* RhSb3S8 (R-3m), two-dimensional (2D) nanosheet, 1-layer slab: mBEEF E_vac − E_F 5.46 eV